Ag4Zr2Se3S3 in Cm
functional: GGA-PBEsol
remark: doubtful
mean electronic relative permittivity: 11.24
long-wavelength refractive index (mean over directions): 3.352

Ba4PIBr4 in Cm
functional: r²SCAN
mean electronic relative permittivity: 3.697
long-wavelength refractive index (mean over directions): 1.923

BaPb2F6 in Immm
functional: N12
mean electronic relative permittivity: 2.811
long-wavelength refractive index (mean over directions): 1.676

KCu3O2 in P2
functional: GGA-PBEsol
remark: doubtful
mean electronic relative permittivity: 5.906
long-wavelength refractive index (mean over directions): 2.430

Na3AgAu2F6 in C2/m
functional: GGA-PBEsol
mean electronic relative permittivity: 3.829
long-wavelength refractive index (mean over directions): 1.957

BaHfV2O8 in P-3m1, under biaxial strain of -1% in the (10-10) plane
functional: GGA-PBEsol
mean electronic relative permittivity: 3.955
long-wavelength refractive index (mean over directions): 1.989

Al7P4Sb2As in P1
functional: GGA-PBEsol
mean electronic relative permittivity: 9.870
long-wavelength refractive index (mean over directions): 3.142

BeCd4S2Se3 in R3m
functional: r²SCAN+D3(BJ)-ATM
remark: doubtful
mean electronic relative permittivity: 6.004
long-wavelength refractive index (mean over directions): 2.450

Ba2AlGa3Se8 in Pm
functional: GGA-PBEsol
mean electronic relative permittivity: 6.130
long-wavelength refractive index (mean over directions): 2.476

Ca10N4Se3S in P1
functional: GGA-PBEsol
remark: doubtful
mean electronic relative permittivity: 6.060
long-wavelength refractive index (mean over directions): 2.462

Na2LiAu3C6 in R32
functional: r²SCAN+D4
mean electronic relative permittivity: 4.348
long-wavelength refractive index (mean over directions): 2.085

CsHI2 in I4/mcm
functional: LDA
mean electronic relative permittivity: 3.279
long-wavelength refractive index (mean over directions): 1.811
birefringence (extraordinary less ordinary index): -0.232

MgCdZn2S3Se in Cm
functional: LDA
mean electronic relative permittivity: 5.985
long-wavelength refractive index (mean over directions): 2.446

MgZnSSe in R3m, under biaxial strain of +3% in the (10-10) plane
functional: r²SCAN+D3(BJ)
mean electronic relative permittivity: 4.939
long-wavelength refractive index (mean over directions): 2.222

InAu2AsS4 in P1, P = 6 GPa
functional: GGA-PBEsol
remark: doubtful
mean electronic relative permittivity: 16.23
long-wavelength refractive index (mean over directions): 4.028

Mg6GeO8 in Fm-3m
functional: r²SCAN+D3(BJ)-ATM
mean electronic relative permittivity: 2.991
long-wavelength refractive index (mean over directions): 1.729
birefringence (extraordinary less ordinary index): 0.000

Al3GaAs2Sb2 in C2
functional: GGA-PBEsol
remark: doubtful
mean electronic relative permittivity: 12.08
long-wavelength refractive index (mean over directions): 3.476

Cs2SiH6 in Fm-3m
functional: N12
mean electronic relative permittivity: 2.993
long-wavelength refractive index (mean over directions): 1.730
birefringence (extraordinary less ordinary index): 0.000

SrTlClBr2 in P21/m
functional: r²SCAN
mean electronic relative permittivity: 3.299
long-wavelength refractive index (mean over directions): 1.816

K2Mg3PbP4 in C222
functional: GGA-PBEsol
remark: doubtful
mean electronic relative permittivity: 8.753
long-wavelength refractive index (mean over directions): 2.959

Bi2VSbO8 in I-4
functional: GGA-PBEsol
mean electronic relative permittivity: 6.657
long-wavelength refractive index (mean over directions): 2.580
birefringence (extraordinary less ordinary index): -0.099

Mg6TeS5 in Pm
functional: r²SCAN
mean electronic relative permittivity: 4.032
long-wavelength refractive index (mean over directions): 2.008

Cs2OsO2F4 in C2/m, +2.4% uniaxial strain along [001]
functional: GGA-PBEsol
remark: doubtful
mean electronic relative permittivity: 2.736
long-wavelength refractive index (mean over directions): 1.654

InGaSSe2 in Cc
functional: r²SCAN
mean electronic relative permittivity: 5.005
long-wavelength refractive index (mean over directions): 2.237

Fr2AgBiBr5Cl in I4mm
functional: r²SCAN+D3(BJ)-ATM
mean electronic relative permittivity: 4.475
long-wavelength refractive index (mean over directions): 2.115

SrB2SiS6 in P1
functional: r²SCAN+D4
mean electronic relative permittivity: 5.444
long-wavelength refractive index (mean over directions): 2.333

Li2Au2SnPbO4 in C2
functional: GGA-PBEsol
remark: doubtful
mean electronic relative permittivity: 8.020
long-wavelength refractive index (mean over directions): 2.832

double perovskite Ba2ScNbO6 in Fm-3m
functional: GGA-PBEsol
mean electronic relative permittivity: 5.245
long-wavelength refractive index (mean over directions): 2.290
birefringence (extraordinary less ordinary index): 0.000

Na2Cu2SSe in Amm2
functional: GGA-PBEsol
remark: doubtful
mean electronic relative permittivity: 6.627
long-wavelength refractive index (mean over directions): 2.574

gittinsite (CaZrSi2O7)
functional: r²SCAN+D3(BJ)-ATM
mean electronic relative permittivity: 3.171
long-wavelength refractive index (mean over directions): 1.781
lab value: refractive index = 1.736 (gittinsite, at 589 nm)

CsRbNa2ZrTiO6 in Amm2
functional: r²SCAN+D3(BJ)
mean electronic relative permittivity: 3.191
long-wavelength refractive index (mean over directions): 1.786

Y2BiSbTe6 in Pm
functional: r²SCAN
remark: doubtful
mean electronic relative permittivity: 14.81
long-wavelength refractive index (mean over directions): 3.848